## SiC, vacancy-assisted diffusion of substitutional As on Si sites, 4H, -2 charge state, unpaired electrons: 1
r2SCAN results
remark: this method missed its lab check
migration barrier in the (0 0 1) plane: 2.93 eV